| crystal | symmetry | method | result |
|---|---|---|---|
| CoPY | P63/mmc, no. 194 | r²SCAN | Im ε_inter at ħω = 3 eV 4.6; Im ε_inter at ħω = 5 eV 9.1 |
| Hf4C2SbP | P-6m2 | r²SCAN | Im ε_inter at ħω = 3 eV 11; Im ε_inter at ħω = 5 eV 10 |
| CaCu2Si | Cmcm | r²SCAN | Im ε_inter at ħω = 0.5 eV 40; Im ε_inter at ħω = 0.75 eV 33; Im ε_inter at ħω = 1 eV 23; Im ε_inter at ħω = 1.25 eV 14; Im ε_inter at ħω = 1.5 eV 8.2; Im ε_inter at ħω = 2 eV 8.3 |
| As2CaNi | I4/mmm, no. 139 | r²SCAN | Im ε_inter at ħω = 3 eV 4.9; Im ε_inter at ħω = 5 eV 6.1 |
| FeCo3Ga2 | P4/mmm | r²SCAN | Im ε_inter at ħω = 0.5 eV 26; Im ε_inter at ħω = 0.75 eV 14; Im ε_inter at ħω = 1 eV 13; Im ε_inter at ħω = 1.25 eV 22; Im ε_inter at ħω = 1.5 eV 21; Im ε_inter at ħω = 2 eV 27 |
| Ag3Au2Mg4 | C2/m, no. 12 | r²SCAN | Im ε_inter at ħω = 3 eV 4.9; Im ε_inter at ħω = 5 eV 3.3 |
| In4NdNi | Cmcm, no. 63 | r²SCAN | Im ε_inter at ħω = 0.5 eV 72; Im ε_inter at ħω = 0.75 eV 48; Im ε_inter at ħω = 1 eV 42; Im ε_inter at ħω = 1.25 eV 35; Im ε_inter at ħω = 1.5 eV 30; Im ε_inter at ħω = 2 eV 27 |
| Mg3Rh2Pd | P4/mmm | r²SCAN | Im ε_inter at ħω = 0.5 eV 62; Im ε_inter at ħω = 0.75 eV 29; Im ε_inter at ħω = 1 eV 22; Im ε_inter at ħω = 1.25 eV 21; Im ε_inter at ħω = 1.5 eV 20; Im ε_inter at ħω = 2 eV 15 |